Calculated properties

We ran r2SCAN meta-GGA on hcp ruthenium metal and found that its unit cell volume is 27.12 Å³ and its number of atoms in the cell is 2.
When D024 Pd₃Hf is calculated with DFT (PBEsol), the conventional cell volume is 247.2 Å³, the number of atoms in the cell is 16 and the volume per atom is 15.45 Å³.
When NdFe5Ga7 [Imm2] is calculated with r2SCAN meta-GGA, the volume of the conventional unit cell is 388.7 Å³, the number of formula units Z is 2 and the volume per atom is 14.95 Å³.
When T2-Ta₅B₂Si is calculated with r2SCAN meta-GGA, the unit cell volume (Z = 4) is 447.3 Å³.
When monoclinic ReMoS₄ [No. 8] is calculated with optB88-vdW, the cell volume (12 atoms) is 218.8 Å³.
We ran MS2 on rock-salt ZrC [Fm-3m] and found that its cell volume (Z = 4) is 103.6 Å³ and its volume per atom is 12.95 Å³.
We ran r²SCAN+rVV10 on chalcopyrite GaInP₂ [No. 122] and found that its volume of the conventional unit cell is 361.8 Å³ and its number of formula units Z is 4.
We ran r²SCAN+rVV10 on orthorhombic PbCu₂Se₂Te [No. 44] and found that its cell volume V (12 atoms) is 306.2 Å³.
When monoclinic AsS₂ [No. 12] is calculated with r²SCAN+D3(BJ), the volume of the unit cell is 247.9 Å³ and the number of formula units Z is 4.
We ran r2SCAN meta-GGA on orthorhombic NiCu [No. 51] and found that its unit cell volume is 43.56 Å³ and its number of atoms in the cell is 4.
When tetragonal Be₂GeSiAs₄ [No. 82] is calculated with r2SCAN meta-GGA, the volume of the unit cell is 310.1 Å³ and the number of formula units Z is 2.
We ran PET-MAD-S 1.6 (machine-learned potential) on orthorhombic Co₂MoVSi₂ [No. 31] and found that its volume of the conventional unit cell is 144.5 Å³ and its number of formula units Z is 2.
We ran HSE06+D3 on monoclinic Zr₄S₇Se [No. 8] and found that its unit cell volume is 567.7 Å³ and its number of formula units Z is 2.
When SrAg2F6 [Cmcm] is calculated with r2SCAN meta-GGA, the unit-cell volume is 575.3 Å³ and the number of atoms in the cell is 36.
We ran DFT (PBE) on monoclinic GeSi₂O₆ [No. 15] and found that its unit-cell volume (Z = 4) is 406.0 Å³.
When C1b CoMnSb is calculated with r2SCAN meta-GGA, the cell volume (12 atoms) is 199.7 Å³.
We ran PET-OMat-S (machine-learned potential) on tetragonal Pd₂FeMn₃ [No. 123] (remark: doubtful: it relaxed to a cell whose proportions differ from the given one's by over 8%) and found that its unit cell volume is 83.73 Å³ and its number of atoms in the cell is 6.
We ran HSE06 hybrid DFT on 24R-carborundum and found that its cell volume (hexagonal axes) is 493.4 Å³ and its number of atoms in the cell is 48.
When monoclinic PdCaBr₅ [No. 15] is calculated with r2SCAN meta-GGA, the volume of the conventional unit cell (Z = 4) is 852.7 Å³.
We ran PET-OMAD-S+D3(BJ) (machine-learned potential) on monoclinic CaAs₄ [No. 14] and found that its unit cell volume (10 atoms) is 252.7 Å³.
We ran r2SCAN meta-GGA on hexagonal Ga₂In₇Ni₉ [No. 191] and found that its unit cell volume (18 atoms) is 295.0 Å³ and its volume per atom is 16.39 Å³.
When rhombohedral Zr₃O [No. 167] is calculated with SevenNet-0 (machine-learned potential), the unit cell volume (hexagonal axes) is 439.1 Å³, the number of atoms in the cell is 24 and the volume per atom is 18.30 Å³.
When tetragonal Ta₄Ti₃ZrSi₄ [No. 107] is calculated with r2SCAN meta-GGA, the volume of the unit cell is 406.8 Å³, the number of formula units Z is 2 and the volume per atom is 16.95 Å³.
We ran DFT (PBEsol) on tetragonal Au₄Mn [No. 87] and found that its unit cell volume (Z = 2) is 163.8 Å³.